SrMgCrF7 (P21/c) by r2SCAN+U → density 4.07 g/cm³, energy above competing phases 14 meV/atom
Ag2 Ru1 Y3 (P4/mmm) by DFT (r2SCAN) (remark: metallic, and in good metals electrons carry most of the heat) → bulk over shear modulus 2.37, longitudinal sound speed 4.25 km/s, transverse sound speed 2.21 km/s, mean sound speed 2.47 km/s, Debye temperature 261 K, minimum lattice thermal conductivity 0.61 W/(m K)